Simulation summary

1. SnGeO4 [P2_1/c]: LDA (remark: doubtful: it includes the strain energy of another functional's geometry) enthalpy of formation -1.98 eV per atom
2. strontium selenite [P2_1/m]: r2SCAN+rVV10 density ρ 4.76 g/cm3, energy relative to competing phases -134 meV atom⁻¹, cohesive energy E_c 4.75 eV per atom
3. Bi2LuO4Br [P4/mmm]: r²SCAN density ρ 8.94 g/cm3, energy relative to competing phases -49 meV atom⁻¹, cohesive energy E_c 4.85 eV per atom
4. V2YNa3O8 [P-3m1]: r2SCAN+rVV10 enthalpy of formation -2.71 eV per atom
5. ScAuGe [P63mc], -1% biaxial strain in the (0001) plane: GGA-PBE E_strained − E_unstrained 3.031 meV atom⁻¹, mean in-plane stress (negative in compression) -2.520 GPa
6. HgCaP [P-62m]: PBE+D3(BJ) density of states within about 0.4 eV of the Fermi energy 0.385 states/eV per atom
7. Cd4AsSe2Cl [Pm]: r2SCAN+rVV10 V/N 28.6 Å3/atom
8. Be2Ta6Sc2C9 [R-3m]: r²SCAN enthalpy of formation -0.68 eV per atom